Simulation summary

| Compound | Symmetry | Method | Effective density of states at the valence band edge at 300 K [cm^-3] | Spacing between the uppermost valence band and the next one of like spin [eV] | Energy separation between the spin-up and spin-down valence-band maxima [eV] |
|---|---|---|---|---|---|
| BeCrSnF6 | P1 | r2SCAN+U+rVV10 | 1.1e+21 | 0.70 | 1.95 |
| Ba2V3HP6O22 | P-1 | r2SCAN+U | 3.5e+20 | 0.13 | 1.85 |
| Rb3LiU3S8 | R-3m | r2SCAN+rVV10 | 5.8e+20 | 0.00 | 1.43 |
| KCoSbF6 | P3 | r2SCAN+U | 4.3e+20 | 0.24 | 0.38 |
| Ca5Co3Si4O16 | P-1 | r2SCAN+U | 1.2e+20 | 0.12 | 0.07 |
| Mg2CrSbO6 | P2_1/m | r2SCAN+U | 1.5e+20 | 0.15 | 1.21 |
| Fe3Al2Si3O12 | Cc | r2SCAN+U | 1.4e+21 | 0.00 | 0.09 |
| cubic gadolinium oxide | - | DFT (r2SCAN) | 2e+20 | 0.00 | 0.05 |
| BaCoRuO5 | P-1 | r2SCAN+U | 2.9e+19 | 0.37 | 0.73 |
| PuMg2H7 | P4_12_12 | DFT (r2SCAN) | 6.1e+20 | 0.00 | 2.17 |
| Na2CoU2(C2O4)6·4H2O | P-1 | r2SCAN+U | 4.8e+20 | 0.01 | 0.73 |
| Cs2LiTiCl6 | Immm | r2SCAN+U+rVV10 | 9.5e+19 | 1.57 | 1.56 |
| Fr2FeS2 | Ibam | r2SCAN+rVV10 | 5.9e+20 | 0.00 | 0.50 |